Computed values

We ran r2SCAN+rVV10 on C11H17N3O4S (P-1) and found that its mean Bader charge (C) is 0.41 e, its mean Bader charge (H) is 0.20 e, its mean Bader charge (O) is -1.18 e, its mean Bader charge (N) is -1.00 e and its mean Bader charge (S) is -0.15 e.

When MnTi2(PO4)3 (R-3c) is calculated with r2SCAN+U, the bulk modulus is 141 GPa.

When Ag4SnSb (P4/mmm) (+0.5% (110) biaxial strain) is calculated with HSE06 (remark: doubtful: the k-mesh, or the interpolation on it, may be too coarse), the lowest optical phonon at the zone centre (negative if imaginary) is 43.70 cm⁻¹.

When RbPbIrH6 (P3m1) is calculated with r2SCAN, the lattice constant a is 5.137 Å, the lattice constant c is 5.651 Å, the density is 6.313 g/cm³ and the mean distance to the nearest neighbour is 1.884 Å.

When a neutral N vacancy in Ti4AuInN2 (P-6m2) (32-atom cell, from the pure elements) is calculated with PET-OMat-S (machine-learned potential), the defect formation energy is 4.39 eV.

When Ti2VO4 (C2/c) (start: HSE06) is calculated with G0W0@HSE06, the band gap by G0W0 from HSE06 is 2.18 eV, the least direct gap within one spin by G0W0 from HSE06 is 2.25 eV, the splitting of the conduction edge between the spins by G0W0 from HSE06 is 0.00 eV and the splitting of the valence edge between the spins by G0W0 from HSE06 is 0.00 eV.

We ran r2SCAN on Sr2Ag2Zn15 (R-3m) and found that its mean Bader basin volume (Sr) is 18.3 Å³, its mean Bader basin volume (Ag) is 19.1 Å³ and its mean Bader basin volume (Zn) is 16.4 Å³.

When TbPtC2 (Amm2) (+2% [100] uniaxial strain) is calculated with r2SCAN (remark: doubtful: the cells may be in different spin or electronic states, so their differences needn't come from the stated change), the net moment is 1.47 μB per atom.

When an Ag dopant on a Ru site in NbRu2Cu (P4/mmm) (1 out of 16) is calculated with r2SCAN, the lattice constant a is 3.949 Å, the lattice constant c is 3.616 Å, the mean distance from the doped site to its 12 nearest neighbours is 2.763 Å and the change in volume per atom is 0.747 %.

When IrTa(PO4)3 (P1) is calculated with r2SCAN and HSE06 (remark: signs depend on the cell's orientation), the piezoelectric stress coefficient (e31) is -0.17 C/m², the piezoelectric stress coefficient (e32) is -0.09 C/m², the piezoelectric stress coefficient (e33) is -0.01 C/m², the piezoelectric stress coefficient (e34) is -0.01 C/m², the piezoelectric stress coefficient (e35) is -0.07 C/m² and the piezoelectric stress coefficient (e36) is 0.05 C/m².

When Nb substituting for Ti (site 1 of 2) in Ti3GeO8 (P-4m2) (1 in 12) is calculated with r2SCAN+D3(BJ)-ATM (remark: doubtful: the moment doesn't fit the electron count, so bands are partly filled on this k-mesh), the net spin moment of the cell is 0.555 μB and the largest spin moment on one atom is 0.059 μB.

We ran PET-OMat-S (machine-learned potential) on a neutral Pb monovacancy in La2PbSnO6 (R3) (40-atom cell, chemical potentials of the pure elements) and found that its defect formation energy is 2.50 eV.